PBEsol predicts that In$_3$Se$_4$ (indium selenide) [R$\bar{3}$m] has a conventional cell volume (hexagonal axes) of 523.1 Å³ and a number of atoms in the cell of 21.
HSE06 gives TiTaCo5Pt [Pmm2] a unit cell volume of 95.53 Å³, a number of formula units Z of 1 and a volume per atom of 11.94 Å³.
r2SCAN+rVV10 predicts that alpha-NaOH [Cmcm] has a unit cell volume of 122.5 Å³ and a number of atoms in the cell of 12.
r2SCAN gives La$_4$N$_3$H [R$\bar{3}$m] a unit cell volume (hexagonal axes, 24 atoms) of 445.0 Å³.
r2SCAN+D3(BJ)-ATM predicts that Bi$_2$Si$_2$O$_7$ [C2/m] has a volume of the unit cell (Z = 2) of 302.5 Å³.
AM05 predicts that CrB-type BaPb [Cmcm] has a unit cell volume of 324.6 Å³ and a number of formula units Z of 4.
r2SCAN+rVV10 predicts that CuMg$_3$AlTe$_5$ (copper magnesium aluminum telluride) [P2$_1$] has a unit cell volume (20 atoms) of 615.6 Å³.
r2SCAN+rVV10 predicts that SiTe$_2$ [Ibam] has a unit cell volume (12 atoms) of 416.9 Å³.
HSE06+D3 predicts that InSbS [Cm] has a unit cell volume of 335.7 Å³ and a number of formula units Z of 4.
r2SCAN predicts that Bi$_2$TlO$_4$F [C2/m] has a cell volume (16 atoms) of 234.7 Å³.
HSE06 gives orthorhombic YFeO$_3$ [Pnma] a cell volume V of 224.0 Å³ and a number of formula units Z of 4.
r2SCAN predicts that Tc9Ni [P21/m] has a volume of the unit cell of 276.4 Å³ and a number of atoms in the cell of 20.